DFT results

monoclinic NiFe$_{2}$Bi$_{3}$O$_{9}$ [C2/m] by PBE+U => unit cell volume (Z = 4) 756.0 Å³
orthorhombic NbTaSrLi$_{2}$O$_{7}$ [Cmcm] by SevenNet-l3i5 (machine-learned potential) => conventional cell volume 592.0 Å³, number of formula units Z 4, volume per atom 12.33 Å³